Calculated properties

r2SCAN+rVV10 with HSE06 band edges predicts that Cmc2_1 Si2N2O (110) on top of P6_3mc ZnO (10-10) has a valence offset (film less substrate) of -0.726 eV and a conduction offset (film less substrate) of 3.40 eV.
r2SCAN+rVV10 with HSE06 band edges gives P-3m1 Ge2Sb2Te5 (0001) on top of R-3m Sb2Te3 (0001), lattice match 2 a valence offset (film less substrate) of 0.104 eV and a conduction offset (film less substrate) of 0.225 eV.
r2SCAN+rVV10 with HSE06 band edges gives Fm-3m PbSe (100) on top of P6_3/mmc Zr2N2S (0001) a valence offset (film less substrate) of 0.78 eV.
r2SCAN+rVV10 with HSE06 band edges gives F-43m AlSb (110) on top of I-42d ZnSnSb2 (110) a valence offset (film less substrate) of -0.582 eV and a conduction offset (film less substrate) of 0.610 eV.
r2SCAN+rVV10 with HSE06 band edges predicts that Cmcm Gd3NbO7 (111) on top of P-3m1 Cs2PtC2 (10-10) (remark: 4f levels left out) has a valence offset (film less substrate) of -1.98 eV and a conduction offset (film less substrate) of 0.763 eV.
r2SCAN+rVV10 with HSE06 band edges predicts that I4/mmm Nd2O2Te(101) on Fd-3m Ge(111) (remark: 4f levels left out) has a valence offset (film less substrate) of 0.00264 eV and a conduction offset (film less substrate) of 1.50 eV.
r2SCAN+rVV10 with HSE06 band edges gives P-4m2 Si3Ge (112) [diamond structure (110)] on top of F-43m ScNiSb (110) a valence offset (film less substrate) of -0.000427 eV and a conduction offset (film less substrate) of 0.464 eV.
r2SCAN+rVV10 with HSE06 band edges predicts that Pbca ZnSb (010) on top of R-3m KNdTe2 (0001) (remark: 4f levels left out) has a valence offset (film less substrate) of -0.70 eV.
r2SCAN+rVV10 with HSE06 band edges gives Fm-3m KI (100) on top of Fd-3m ZnAl2S4 (100) a valence offset (film less substrate) of 1.11 eV and a conduction offset (film less substrate) of 2.41 eV.
r2SCAN+rVV10 with HSE06 band edges gives P-3m1 Nd2O2S (01-11) on top of Pnma BaH2 (100) (remark: 4f levels left out) a valence offset (film less substrate) of -0.343 eV and a conduction offset (film less substrate) of -0.334 eV.
r2SCAN+rVV10 with HSE06 band edges gives P4/nmm BiOF (001) on top of Cmc2_1 Bi2SiO5 (100) a valence offset (film less substrate) of -0.0656 eV and a conduction offset (film less substrate) of 0.400 eV.
r2SCAN+rVV10 with HSE06 band edges predicts that R-3m RbNdS2 (10-11) on top of I4/mmm La2O2Te (102), lattice match 2 (remark: 4f levels left out) has a valence offset (film less substrate) of -1.31 eV and a conduction offset (film less substrate) of -0.855 eV.
r2SCAN+rVV10 with HSE06 band edges gives Fd-3m MgAl2O4(110) on Fd-3m Si(110) a valence offset (film less substrate) of -4.33 eV and a conduction offset (film less substrate) of 1.83 eV.
r2SCAN+rVV10 with HSE06 band edges gives Pca2_1 ZrO2 (100) on top of Fd-3m ZnAl2S4 (100) a valence offset (film less substrate) of -2.06 eV and a conduction offset (film less substrate) of 0.03 eV.
r2SCAN+rVV10 with HSE06 band edges gives P6_3mc CdS (10-10) on top of Pmn2_1 Cu2HgSiSe4 (010) a valence offset (film less substrate) of -0.71 eV and a conduction offset (film less substrate) of 0.44 eV.
r2SCAN+rVV10 with HSE06 band edges predicts that P-1 Fe3Al2Si3 (001) on top of R3m InSe (0001) has a valence offset (film less substrate) of 0.81 eV and a conduction offset (film less substrate) of 0.69 eV.
r2SCAN+rVV10 with HSE06 band edges predicts that C2/m MnPS3(001) on P63/m Si3N4(10-10) has a valence offset (film less substrate) of -0.31 eV and a conduction offset (film less substrate) of -3.11 eV.
r2SCAN+rVV10 with HSE06 band edges gives Fd-3m La2Hf2O7 (110) on top of F-43m ScNiSb (110) a valence offset (film less substrate) of -3.90 eV and a conduction offset (film less substrate) of 1.64 eV.
r2SCAN+rVV10 with HSE06 band edges predicts that F-43m LiZnP (110) on top of Pnma YScO3 (001) has a valence offset (film less substrate) of 2.58 eV and a conduction offset (film less substrate) of -1.87 eV.
r2SCAN+rVV10 with HSE06 band edges gives P4_12_12 SiO2 (100) on top of P2_1/c NdSe2 (100) (remark: 4f levels left out) a valence offset (film less substrate) of -4.10 eV and a conduction offset (film less substrate) of 3.01 eV.
r2SCAN+rVV10 with HSE06 band edges predicts that R-3m Th3N4 (0001) on top of R-3m Al4C3 (0001) has a valence offset (film less substrate) of -0.26 eV and a conduction offset (film less substrate) of -0.17 eV.
r2SCAN+rVV10 with HSE06 band edges gives P-3m1 Ge2As2Te5(0001) on F-43m GaAs(111)B a valence offset (film less substrate) of -0.364 eV and a conduction offset (film less substrate) of -1.22 eV.
r2SCAN+rVV10 with HSE06 band edges predicts that Pnma GaO2H (100) on top of P4_2/mnm SnO2 (110) has a valence offset (film less substrate) of 0.00480 eV and a conduction offset (film less substrate) of 2.68 eV.
r2SCAN+rVV10 with HSE06 band edges gives Pbam PbZrO3(001) on I-42d CuAlTe2(001) a valence offset (film less substrate) of -0.12 eV and a conduction offset (film less substrate) of 1.30 eV.
r2SCAN+rVV10 with HSE06 band edges gives I4_1/a BaAu2O4 (110) on top of R-3c Al2O3 (01-12) a valence offset (film less substrate) of 1.45 eV and a conduction offset (film less substrate) of -3.75 eV.
r2SCAN+rVV10 with HSE06 band edges predicts that R-3c Al2O3 (11-23) on top of I4/mmm Ba4Sb2O (001) has a valence offset (film less substrate) of -4.38 eV and a conduction offset (film less substrate) of 2.86 eV.
r2SCAN+rVV10 with HSE06 band edges predicts that Fm-3m CrN(100) on Pm-3m SrZrO3(100) has a valence offset (film less substrate) of 2.46 eV and a conduction offset (film less substrate) of -0.775 eV.
r2SCAN+rVV10 with HSE06 band edges predicts that F-43m InSb (110) on top of Pm-3m TlBr (110) has a valence offset (film less substrate) of 1.71 eV.
r2SCAN+rVV10 with HSE06 band edges predicts that P6_3/mmc MoS2 (0001) on top of P6_3/mmc BN (0001) has a valence offset (film less substrate) of 0.891 eV and a conduction offset (film less substrate) of -3.18 eV.
r2SCAN+rVV10 with HSE06 band edges gives F-43m VFeSb (100) on top of Fm-3m MgO (100) a valence offset (film less substrate) of 2.49 eV and a conduction offset (film less substrate) of -2.75 eV.
r2SCAN+rVV10 with HSE06 band edges predicts that I4/mmm Tb2O2Te (103) on top of Fd-3m Si (110), lattice match 2 (remark: 4f levels left out) has a valence offset (film less substrate) of -0.645 eV and a conduction offset (film less substrate) of 0.00409 eV.
r2SCAN+rVV10 with HSE06 band edges gives Fm-3m RbF (100) on top of P2_1/c Ca3WO6 (10-1), lattice match 2 a valence offset (film less substrate) of -2.50 eV and a conduction offset (film less substrate) of 0.626 eV.